Calculated properties

Formula; Space group; Theory; Remark; Result
Al17O21N3; P1; r²SCAN; signs depend on the cell's orientation; "electrooptic constant r12 0.01 pm/V; electrooptic constant r41 -0.01 pm/V; electrooptic constant r21 -0.01 pm/V; electrooptic constant r63 0.00 pm/V; electrooptic constant r32 0.00 pm/V"
TlZnAsO4; P21; r²SCAN; signs depend on the cell's orientation; "electrooptic constant r22 -2.59 pm/V; electrooptic constant r43 1.54 pm/V; electrooptic constant r32 1.16 pm/V; electrooptic constant r52 -0.73 pm/V; electrooptic constant r41 0.60 pm/V; electrooptic constant r61 0.59 pm/V"
orthorhombic MgBa2Sb2; Cmc2_1; r2SCAN and r2SCAN+rVV10; signs depend on the cell's orientation; "electrooptic constant r33 -2.08 pm/V; electrooptic constant r23 1.90 pm/V; electrooptic constant r42 1.46 pm/V; electrooptic constant r13 0.33 pm/V; electrooptic constant r51 -0.14 pm/V"
triclinic AlAg2SbS4; P1; r²SCAN; signs depend on the cell's orientation; "electrooptic constant r32 -1.64 pm/V; electrooptic constant r21 -1.13 pm/V; electrooptic constant r12 1.02 pm/V; electrooptic constant r13 -0.32 pm/V; electrooptic constant r51 -0.18 pm/V; electrooptic constant r31 -0.01 pm/V"
Zn2Sn2AsP3; C2; r²SCAN; signs depend on the cell's orientation; "electrooptic constant r12 -2.16 pm/V; electrooptic constant r61 -2.16 pm/V; electrooptic constant r32 2.06 pm/V; electrooptic constant r43 2.05 pm/V; electrooptic constant r41 1.79 pm/V; electrooptic constant r52 1.70 pm/V"
Na6Pb3P4S16; R3m; r²SCAN; signs depend on the cell's orientation; "electrooptic constant r33 9.18 pm/V; electrooptic constant r22 5.88 pm/V; electrooptic constant r13 4.04 pm/V; electrooptic constant r51 2.89 pm/V"
tetragonal Pd4Zr3Sb4; I-42m; r²SCAN; signs depend on the cell's orientation; "electrooptic constant r41 1.00 pm/V; electrooptic constant r63 0.98 pm/V"
YAlSe3; Pm; r2SCAN and r2SCAN+rVV10; signs depend on the cell's orientation; "electrooptic constant r11 -3.12 pm/V; electrooptic constant r31 2.82 pm/V; electrooptic constant r21 -2.44 pm/V; electrooptic constant r13 1.48 pm/V; electrooptic constant r51 1.25 pm/V; electrooptic constant r33 -1.24 pm/V"
orthorhombic Y2P4O13; C222_1; r²SCAN; signs depend on the cell's orientation; "electrooptic constant r63 0.05 pm/V; electrooptic constant r41 -0.01 pm/V; electrooptic constant r52 0.00 pm/V"
monoclinic TiRb2Si6O15; Cc; r²SCAN; signs depend on the cell's orientation; "electrooptic constant r42 0.22 pm/V; electrooptic constant r33 0.19 pm/V; electrooptic constant r13 0.16 pm/V; electrooptic constant r53 -0.05 pm/V"
cubic CuBC4N4; P-43m; r²SCAN; signs depend on the cell's orientation; electrooptic constant r41 8.65 pm/V
Ba2TiGe2O8; P4bm; r²SCAN; signs depend on the cell's orientation; "electrooptic constant r51 6.03 pm/V; electrooptic constant r13 2.82 pm/V; electrooptic constant r33 -0.79 pm/V"